Calculated properties

Task: estimate the r²SCAN result for Li<sub>2</sub>BaSiO<sub>4</sub> [P6<sub>3</sub>cm].
Answer: largest longitudinal e 0.74 C/m², largest longitudinal d 11.1 pC/N, largest shear d 12.7 pC/N, size of hydrostatic d 1.5 pC/N, largest longitudinal g 111 mV m/N and largest thickness coupling k2 5.0 %

Task: estimate the r²SCAN result for Ag<sub>3</sub>SnF<sub>7</sub> [Cm].
Answer: largest longitudinal e 0.32 C/m², size of hydrostatic d 4.8 pC/N, largest thickness coupling k2 2.0 %, largest shear thickness coupling k2 6.4 % and largest clamped film e31f 0.56 C/m²

Task: estimate the r²SCAN+rVV10 and r²SCAN result for Na(H<sub>3</sub>PO<sub>4</sub>)(HSO<sub>4</sub>) [P2<sub>1</sub>].
Answer: largest longitudinal e 0.62 C/m², largest longitudinal d 14.3 pC/N, largest shear d 16.5 pC/N, size of hydrostatic d 8.0 pC/N, largest longitudinal g 263 mV m/N and largest thickness coupling k2 12.9 %

Q: What does r²SCAN give for CsAlSiO<sub>4</sub> [Pna2<sub>1</sub>]?
A: The largest longitudinal e is 0.22 C/m², the size of hydrostatic d is 0.6 pC/N, the largest thickness coupling k2 is 0.6 %, the largest clamped film e31f is 0.35 C/m² and the largest harvesting figure is 1.9 GPa.

Task: estimate the r²SCAN+rVV10 and r²SCAN result for Ag<sub>3</sub>NbS<sub>4</sub> [P-43m].
Answer: largest longitudinal e 0.04 C/m², largest longitudinal d 2.9 pC/N, largest shear d 5.0 pC/N, size of hydrostatic d 0.0 pC/N, largest longitudinal g 62.9 mV m/N and largest thickness coupling k2 0.1 %

Task: estimate the r²SCAN and PBEsol+U result for Zn4MnSe5 [Cm].
Answer: largest longitudinal e 0.03 C/m², largest longitudinal d 0.4 pC/N, largest shear d 0.9 pC/N, size of hydrostatic d 0.1 pC/N, largest longitudinal g 4.6 mV m/N and largest thickness coupling k2 0.0 %

Task: estimate the r²SCAN result for MoO<sub>3</sub> [Pc].
Answer: largest longitudinal e 4.34 C/m², largest longitudinal d 170 pC/N, largest shear d 346 pC/N, size of hydrostatic d 16.5 pC/N, largest longitudinal g 182 mV m/N and largest thickness coupling k2 66.2 %

Task: estimate the r²SCAN+rVV10 and r²SCAN result for Bi<sub>3</sub>AsTe<sub>6</sub> [R3m].
Answer: largest longitudinal e 1.41 C/m², size of hydrostatic d 4.4 pC/N, largest longitudinal g 28.0 mV m/N and largest thickness coupling k2 0.9 %

Q: What does r²SCAN give for Zr<sub>2</sub>ON<sub>2</sub> [P1]?
A: The largest longitudinal e is 0.21 C/m², the largest longitudinal d is 0.8 pC/N, the largest shear d is 1.3 pC/N, the size of hydrostatic d is 0.3 pC/N, the largest longitudinal g is 3.3 mV m/N and the largest thickness coupling k2 is 0.0 %.

Task: estimate the r²SCAN result for Lu<sub>7</sub>YO<sub>12</sub> [I2<sub>1</sub>2<sub>1</sub>2<sub>1</sub>].
Answer: largest longitudinal e 0.02 C/m², largest longitudinal d 0.1 pC/N, largest shear d 0.4 pC/N, size of hydrostatic d 0.0 pC/N, largest longitudinal g 1.2 mV m/N and largest thickness coupling k2 0.0 %

Task: estimate the r²SCAN result for CuAu-ordered GaAlN2 [P-4m2].
Answer: largest longitudinal e 0.50 C/m², largest longitudinal d 1.4 pC/N, largest shear d 2.6 pC/N, size of hydrostatic d 0.0 pC/N, largest longitudinal g 17.7 mV m/N and largest thickness coupling k2 0.7 %

Task: estimate the r²SCAN and HSE06 result for BaCu2V2O8 [I-42d].
Answer: largest longitudinal e 0.16 C/m², largest longitudinal d 2.9 pC/N, largest shear d 17.4 pC/N, size of hydrostatic d 0.0 pC/N, largest longitudinal g 26.7 mV m/N and largest thickness coupling k2 0.1 %

Task: estimate the r²SCAN+rVV10 and r²SCAN result for Hg3AsSe4Br [P63mc].
Answer: largest longitudinal e 0.16 C/m², largest longitudinal d 6.5 pC/N, largest shear d 5.4 pC/N, size of hydrostatic d 5.3 pC/N, largest longitudinal g 68.8 mV m/N and largest thickness coupling k2 0.9 %

Q: What does r²SCAN+U and HSE06 give for CaFe2Si4O12 [C2]?
A: The largest longitudinal e is 0.72 C/m², the largest longitudinal d is 5.0 pC/N, the largest shear d is 9.4 pC/N, the size of hydrostatic d is 2.2 pC/N, the largest longitudinal g is 57.9 mV m/N and the largest thickness coupling k2 is 3.1 %.

Q: What does r²SCAN+rVV10 and r²SCAN give for rhombohedral ZnIn<sub>2</sub>S<sub>4</sub>?
A: The largest longitudinal e is 1.09 C/m², the largest longitudinal d is 17.8 pC/N, the largest shear d is 13.9 pC/N, the size of hydrostatic d is 15.7 pC/N, the largest longitudinal g is 141 mV m/N and the largest thickness coupling k2 is 14.5 %.

Q: What does r²SCAN+U+rVV10 and HSE06 give for CoMnS<sub>2</sub> [P-4m2]?
A: The largest longitudinal e is 0.27 C/m², the largest longitudinal d is 15.9 pC/N, the largest shear d is 62.1 pC/N, the size of hydrostatic d is 0.0 pC/N, the largest longitudinal g is 164 mV m/N and the largest thickness coupling k2 is 1.5 %.

Task: estimate the r²SCAN result for Mg2VN3 [Cmc21].
Answer: largest longitudinal e 1.72 C/m², largest longitudinal d 33.2 pC/N, largest shear d 36.5 pC/N, size of hydrostatic d 8.5 pC/N, largest longitudinal g 167 mV m/N and largest thickness coupling k2 14.6 %

Task: estimate the r²SCAN+rVV10 and r²SCAN result for Mg3Si4O10(O2) [Cc].
Answer: largest longitudinal e 0.02 C/m², size of hydrostatic d 0.3 pC/N, largest thickness coupling k2 0.0 %, largest shear thickness coupling k2 0.0 %, largest clamped film e31f 0.03 C/m² and largest harvesting figure 0.02 GPa

Q: What does r²SCAN give for cubic LiZnSb?
A: The largest longitudinal e is 0.81 C/m², the largest longitudinal d is 10.8 pC/N, the largest shear d is 18.7 pC/N, the size of hydrostatic d is 0.0 pC/N, the largest longitudinal g is 62.0 mV m/N and the largest thickness coupling k2 is 4.0 %.

Task: estimate the r²SCAN+U and HSE06 result for MnV<sub>5</sub>O<sub>12</sub> [C2].
Answer: largest longitudinal e 0.34 C/m², largest longitudinal d 3.7 pC/N, largest shear d 6.3 pC/N, size of hydrostatic d 3.0 pC/N, largest longitudinal g 39.6 mV m/N and largest thickness coupling k2 1.3 %

Task: estimate the r²SCAN result for K4BaSi3O9 [Ama2].
Answer: largest longitudinal e 0.27 C/m², largest longitudinal d 3.8 pC/N, largest shear d 6.7 pC/N, size of hydrostatic d 0.7 pC/N, largest longitudinal g 56.1 mV m/N and largest thickness coupling k2 1.1 %

Q: What does r²SCAN give for ordered Cd<sub>0.2</sub>Zn<sub>0.8</sub>Se [R3m]?
A: The largest longitudinal e is 0.05 C/m², the largest longitudinal d is 0.8 pC/N, the largest shear d is 1.7 pC/N, the size of hydrostatic d is 0.1 pC/N, the largest longitudinal g is 8.9 mV m/N and the largest thickness coupling k2 is 0.0 %.

Task: estimate the r²SCAN+rVV10 and r²SCAN result for Mg<sub>2</sub>SnSiAs<sub>4</sub> [I-4].
Answer: largest longitudinal e 0.14 C/m², largest longitudinal d 1.9 pC/N, largest shear d 3.6 pC/N, size of hydrostatic d 0.0 pC/N, largest longitudinal g 18.1 mV m/N and largest thickness coupling k2 0.2 %